Calculated properties

compound; space group; theory; relative decrease in electron velocity between the peak-velocity field and twice that field [%]; peak drift velocity v_p of electrons [10⁷ cm/s]; field strength at which the electron drift velocity rises to 90% of its maximum [kV/cm]; MC-simulated electron mobility μ_n along the applied field [cm² V⁻¹ s⁻¹]; field E_p at the maximum of the electron velocity-field characteristic [kV/cm]; ensemble-averaged electron energy at a field strength of 100 kV/cm [eV]
tetragonal ordered Mg0.5Cd0.5Se; P-4m2, No. 115; ensemble Monte Carlo (on r2SCAN's valleys corrected by HSE06); 30; 1.76; 41; 460; 52; 1.037